First-principles data

## Ga6P3AsSb2 in P3m1, No. 156
r2SCAN+D4 results
unit-cell volume (12 atoms): 277.6 Å³
volume per atom: 23.13 Å³

## Rb3V5O14 in P31m, No. 157
r2SCAN results
unit-cell volume (22 atoms): 348.7 Å³
volume per atom: 15.85 Å³

## Y3Al3Ta2O14 in C2, No. 5
PBEsol results
unit-cell volume: 599.6 Å³
number of formula units Z: 2

## TiV2O6 in P4_2/mnm, No. 136
r2SCAN+U results
unit-cell volume (18 atoms): 180.5 Å³
volume per atom: 10.03 Å³